First-principles data

Q: What does HSE06 give for the complex formed by H in an interstitial position and an Y substitutional on Ge in alpha-quartz germanium dioxide [P3121] (remark: the host may rearrange around Y_Ge–H_i(+2))?
A: The spin magnetic moment in the +2 charge state is 2 Bohr magnetons.

Q: What does r2SCAN+rVV10 give for Y8CAs3Te4 [R-3m]?
A: The N(EF) with SOC is 0.37 per eV per atom.

Q: What does r2SCAN give for TiW2 [Fmmm]?
A: The N_3d(EF) of Ti in states/(eV·Ti atom) is 1.09 and the N_5d(EF) of W in states/(eV·W atom) is 0.50.

Task: estimate the r2SCAN result for LiAlCl4 (lithium tetrachloroaluminate) [P21/c].
Answer: minimum aluminum–chlorine bond distance d_min 2.13 Å and minimum lithium–chlorine bond distance d_min 2.47 Å

Q: What does v2-sregTM give for Cu3N (copper nitride) [P6322] (same cell size and shape as Ni3N)?
A: The DOS within ~0.2 eV of EF is 0.364 states/eV per atom.

Task: estimate the r2SCAN+rVV10 result for BaS(100)/hexagonal MoTe2(0001).
Answer: work of separation per unit area 0.37 J m⁻², shortest interatomic distance across the interface 3.78 Å and interface dipole -0.38 eV

Task: estimate the r2SCAN result for HfTi2AgN [P4/mmm].
Answer: intensity reflection coefficient at 450 nm 55 %, intensity reflection coefficient at 550 nm 49 %, intensity reflection coefficient at 633 nm 51 % and intensity reflection coefficient at 650 nm 52 %

As measured, GdAs (Fm-3m) has a formation enthalpy of -74.4 kcal/mol (NaCl structure).
Task: estimate the r2SCAN+rVV10 result for GdAs [Fm-3m].
Answer: formation energy -1.76 eV/atom

Q: What does r2SCAN give for N on O's site next to a vacancy of O in rutile SnO2 [P42/mnm]?
A: The binding energy (> 0 is attractive) for (N_O-V_O)^+2 formed from N_O^0 + V_O^+2 is 0.38 eV and the binding energy (> 0 is attractive) for (N_O-V_O)^+1 formed from N_O^0 + V_O^+1 is 1.21 eV.

Q: What does r2SCAN give for YTi2Ga2 [I4/mmm]?
A: The max. atomic-sphere spin moment ms is 0.86 Bohr magnetons.

Q: What does r2SCAN+rVV10 give for CsICl2 (cesium dichloroiodide) [R-3m]?
A: The vibrational free energy at 50 K is 18 meV atom⁻¹, the vibrational free energy at 100 K is 9 meV atom⁻¹, the vibrational free energy at 200 K is -24 meV atom⁻¹, the vibrational free energy at 298 K is -67 meV atom⁻¹, the vibrational free energy at 600 K is -246 meV atom⁻¹ and the vibrational free energy at 1000 K is -543 meV atom⁻¹.

Task: estimate the r2SCAN+rVV10 result for C14H11DyN2O11 [P-1].
Answer: minimum hydrogen–oxygen bond distance d_min 0.97 Å, minimum hydrogen–carbon bond distance d_min 1.08 Å, minimum carbon–oxygen bond distance d_min 1.22 Å, minimum nitrogen–carbon bond distance d_min 1.33 Å, first-neighbor distance r(C–C) 1.38 Å and minimum dysprosium–oxygen bond distance d_min 2.34 Å

Task: estimate the r2SCAN result for V2CrMn3 [P4/mmm].
Answer: magnetisation μ0M 0.15 T and DOS spin polarization at EF 72 %

Q: What does r2SCAN give for cubic magnesium stannide (300 K)?
A: The wavenumber below which modes carry 50% of the heat in a polycrystal with 100 nm grains is 76 cm^-1 and the wavenumber below which modes carry 90% of the heat in a polycrystal with 100 nm grains is 201 cm^-1.

Q: What does r2SCAN with HSE06 band edges give for F on S's site in CuAlGeS4 [I-4]?
A: The 0–0 transition energy for hole capture starting from charge state -1 is 1.56 eV, the Franck–Condon shift for hole capture at charge -1 is 0.40 eV, the avg. phonon energy (h⁺ capture at q = -1) is 26 meV, the lower limit of the Huang-Rhys parameter for hole capture at q = -1 is 15.0, the crossing-point barrier for nonradiative multiphonon hole capture by the center in charge state -1 is 0.86 eV and the emission peak energy for radiative hole capture in charge state -1 is 1.17 eV.

Task: estimate the r2SCAN+rVV10 result for Na2TlAgBr6 [R3].
Answer: hole effective mass mh* in the (001) plane 2.0 mₑ and hole effective mass along [001] 1.3 mₑ